Computed values

## K2UO4 (I4/mmm)
r2SCAN meta-GGA results
volume of the conventional unit cell (14 atoms): 248.6 Å³

## CaZrN2 (R-3m)
r2SCAN meta-GGA results
volume of the conventional unit cell (hexagonal axes, 12 atoms): 159.3 Å³
volume per atom: 13.28 Å³

## CaAgScTe3 (C2/m)
r2SCAN+rVV10 results
volume of the conventional unit cell: 676.6 Å³
number of formula units Z: 4

## Ta4Pt5Pd (P4/mmm)
EAM (force field) results
remark: doubtful: it relaxed to a cell whose proportions differ from the given one's by over 8%
volume of the conventional unit cell: 162.1 Å³
number of formula units Z: 1